Crystal & Case & Functional & Electron binding energy with the valence band edge E_v taken as zero [eV] & Core-level shift (CLS) [eV] & Initial-state contribution to the binding energy shift [eV] & Screening correction to the initial-state core-level shift [eV] \\
\hline
beta-K2SO4-type barium orthosilicate & XPS O 1s signal, reference: IrO2, in space group 136 & r²SCAN & 528.07 & -1.93 & -4.07 & 2.14 \\